DFT results

| Compound | Space group | Method | Result |
|---|---|---|---|
| ThCu2Rb2Te4 | C2/m | r2SCAN+rVV10 | distance between the nearest copper and tellurium atoms 2.63 Å; distance between the nearest thorium and tellurium atoms 3.11 Å; distance between the nearest rubidium and tellurium atoms 3.58 Å |
| LaMg2Ru | Pnma | r2SCAN meta-GGA | distance between the nearest lanthanum and ruthenium atoms 2.35 Å; distance between the nearest magnesium and ruthenium atoms 2.78 Å |
| Ta3MoCo2 | Fmm2 | r2SCAN meta-GGA | distance between nearest cobalt atoms 2.45 Å; distance between the nearest tantalum and cobalt atoms 2.56 Å; distance between the nearest molybdenum and cobalt atoms 2.60 Å |
| Cu2ZrTeSeS | C2/m | r2SCAN meta-GGA | distance between the nearest copper and sulfur atoms 2.27 Å; distance between the nearest copper and selenium atoms 2.38 Å; distance between the nearest zirconium and sulfur atoms 2.42 Å; distance between the nearest copper and tellurium atoms 2.64 Å |
| ZnCdSeS | R3m | r2SCAN meta-GGA | distance between the nearest zinc and sulfur atoms 2.43 Å; distance between the nearest zinc and selenium atoms 2.44 Å; distance between the nearest cadmium and sulfur atoms 2.53 Å |
| SrGe2O5 | P-1 | r2SCAN meta-GGA | distance between the nearest germanium and oxygen atoms 1.75 Å; distance between the nearest strontium and oxygen atoms 2.45 Å |
| ScBeB14 | Imma | r2SCAN meta-GGA | distance between nearest boron atoms 1.70 Å; distance between the nearest beryllium and boron atoms 1.98 Å; distance between the nearest scandium and boron atoms 2.42 Å |
| Rb2UTaS6 | R-3m | r2SCAN+rVV10 | distance between the nearest tantalum and sulfur atoms 2.43 Å; distance between the nearest uranium and sulfur atoms 2.58 Å; distance between the nearest rubidium and sulfur atoms 3.58 Å |
| SnN2S2 | C2/m | r2SCAN+rVV10 | distance between nearest nitrogen atoms 1.09 Å; distance between the nearest tin and sulfur atoms 2.57 Å |
| Zn4Zr5Sc | P4/mmm | r2SCAN meta-GGA | distance between the nearest zirconium and zinc atoms 2.87 Å; distance between the nearest scandium and zirconium atoms 3.21 Å |
| HfNi8 | I4/mmm | r2SCAN meta-GGA | distance between nearest nickel atoms 2.43 Å; distance between the nearest hafnium and nickel atoms 2.58 Å |
| C22H26CdN4O6 | C2 | r2SCAN+rVV10 | distance between the nearest nitrogen and hydrogen atoms 1.02 Å; distance between the nearest hydrogen and carbon atoms 1.08 Å; distance between the nearest carbon and oxygen atoms 1.24 Å; distance between nearest carbon atoms 1.39 Å; distance between the nearest cadmium and oxygen atoms 2.26 Å |
| Ga3ZnMg | P21/m | r2SCAN meta-GGA | distance between the nearest zinc and gallium atoms 2.52 Å; distance between nearest gallium atoms 2.53 Å; distance between the nearest magnesium and zinc atoms 2.93 Å |
| In2RhHf6 | P-62m | r2SCAN meta-GGA | distance between the nearest hafnium and rhodium atoms 2.65 Å; distance between the nearest hafnium and indium atoms 3.01 Å |
| TiSc2MnO6 | R3 | r2SCAN+U | distance between the nearest titanium and oxygen atoms 1.91 Å; distance between the nearest scandium and oxygen atoms 2.04 Å; distance between the nearest manganese and oxygen atoms 2.08 Å |
| Pb4RaK2 | C2/c | r2SCAN meta-GGA | distance between nearest lead atoms 3.11 Å; distance between the nearest potassium and lead atoms 3.58 Å; distance between the nearest radium and lead atoms 3.84 Å |
| Pt3PdLa4 | Pmm2 | r2SCAN meta-GGA | distance between the nearest lanthanum and platinum atoms 3.02 Å; distance between the nearest palladium and platinum atoms 3.02 Å |
| InY3N2 | P63/mmc | r2SCAN meta-GGA | distance between the nearest yttrium and nitrogen atoms 2.39 Å; distance between the nearest yttrium and indium atoms 3.32 Å |
| Ti2KCl6 | C2/m | r2SCAN+U+rVV10 | distance between the nearest titanium and chlorine atoms 2.46 Å; distance between the nearest potassium and chlorine atoms 3.06 Å |
| MnBiSe2Cl | C2/m | r2SCAN+rVV10 | distance between the nearest manganese and chlorine atoms 2.61 Å; distance between the nearest manganese and selenium atoms 2.61 Å; distance between the nearest bismuth and selenium atoms 2.73 Å |
| PuThBr6 | R-3 | r2SCAN+U | distance between the nearest thorium and bromine atoms 2.86 Å; distance between the nearest plutonium and bromine atoms 3.02 Å |
| NpSbTe4 | C2/m | r2SCAN+rVV10 | distance between the nearest neptunium and tellurium atoms 3.02 Å; distance between the nearest antimony and tellurium atoms 3.03 Å |
| Pd3Ni5 | P4/mmm | r2SCAN meta-GGA | distance between nearest nickel atoms 2.43 Å; distance between the nearest nickel and palladium atoms 2.60 Å; distance between nearest palladium atoms 2.63 Å |
| Sc6CuAl5 | Cmmm | r2SCAN meta-GGA | distance between the nearest scandium and copper atoms 2.85 Å; distance between the nearest scandium and aluminum atoms 2.88 Å |
| CoNi5Te12 | C2/m | r2SCAN+rVV10 | distance between the nearest cobalt and tellurium atoms 2.53 Å; distance between the nearest nickel and tellurium atoms 2.56 Å |
| SnTiO3 | P21/m | r2SCAN+rVV10 | distance between the nearest titanium and oxygen atoms 1.79 Å; distance between the nearest tin and oxygen atoms 2.10 Å |
| Cu2GdLaO4 | P-3m1 | r2SCAN meta-GGA | distance between the nearest copper and oxygen atoms 1.80 Å; distance between the nearest gadolinium and oxygen atoms 2.36 Å; distance between the nearest lanthanum and oxygen atoms 2.41 Å |
| TiW | P21/m | r2SCAN meta-GGA | distance between nearest tungsten atoms 2.70 Å; distance between nearest titanium atoms 2.75 Å |
| FeMnF5 | C2/c | r2SCAN+U | distance between the nearest iron and fluorine atoms 1.90 Å; distance between the nearest manganese and fluorine atoms 2.01 Å |
| SrPt2Be2 | Fddd | r2SCAN meta-GGA | distance between the nearest platinum and beryllium atoms 2.26 Å; distance between the nearest strontium and beryllium atoms 3.18 Å |
| CaC | C2/m | r2SCAN+rVV10 | distance between nearest carbon atoms 1.28 Å; distance between the nearest calcium and carbon atoms 2.45 Å |
| ZnSc3C2 | P63/mmc | r2SCAN meta-GGA | distance between the nearest scandium and carbon atoms 2.21 Å; distance between the nearest scandium and zinc atoms 3.05 Å |